Simulation summary

According to r2SCAN+rVV10 with HSE06 band edges, Mg$_{2}$PN$_{3}$(100)/LaGaO$_{3}$(110) has a valence band offset ΔE$_{v}$ (positive if lower in LaGaO$_{3}$) of 2.81 eV and a conduction band offset ΔE$_{c}$ (positive if lower in LaGaO$_{3}$) of 2.45 eV.

According to DFT-r2SCAN, the CaSrSi(011) surface (space group Pnma) has a surface energy γ of 0.49 J/m².

According to DFT-r2SCAN, the (010) surface of Sc2TiO5 (space group Cmc21) (ending in O over O and ScTi, from the bulk band edges) has a surface ionization energy of 7.85 eV.

At the DFT-r2SCAN level, NaNO (space group P2$_{1}$/c) shows an elastic tensor component C$_{46}$ of -0.2 GPa.